Simulation summary

## RuCo2Si4 in R-3m, no. 166
LDA results
cell volume (hexagonal axes): 266.4 Å³
number of atoms in the cell: 21

## TiMn4Al in F-43m, no. 216
rSCAN results
cell volume (Z = 4): 287.3 Å³
volume per atom: 11.97 Å³

## Zn2GeSiAs4 in P1, no. 1
PET-OMat-S (machine-learned potential) results
cell volume: 369.0 Å³
number of atoms in the cell: 16

## AuGa in P63/mmc, no. 194
r2SCAN results
cell volume (4 atoms): 74.77 Å³